Simulation summary

Task: estimate the r2SCAN+rVV10 result for MoP₂(010) deposited on AlN(10-10).
Answer: shortest distance across the interface 1.74 Å and interface dipole 2.04 eV

Task: estimate the r2SCAN+U result for rhombohedral NiAl₂GeO₆ (No. 146) (600 K).
Answer: frequency below which phonons contribute 50% of κL 101 cm-1 and frequency below which phonons contribute 90% of κL 210 cm-1